Y4CoPtPd (P2/m, #10) by GAM → formation energy -0.3 eV per atom